| Crystal | Symmetry | Method | Remark | Total spin moment [μB/formula unit] |
|---|---|---|---|---|
| orthorhombic LaFeO3 | - | revPBE+D3 | in its own antiferromagnetic order | 0.00 |
| YbAgSi | #189 | r2SCAN meta-GGA | - | 0.46 |
| V6IrCo | #139 | rMS-RPBEl | another spin order may be lower | 1.27 |
| CaMg3Te4 | #164 | r²SCAN+rVV10 | - | 0.00 |
| Cr2Ta2O11 | #11 | r²SCAN+U | - | 0.00 |
| Tl2Cd3Se4 | #62 | r²SCAN+rVV10 | - | 0.00 |
| InGaSe3 | #169 | r²SCAN+rVV10 | - | 0.00 |
| MnIrCoAl | #131 | r2SCAN meta-GGA | another spin order may be lower | 4.06 |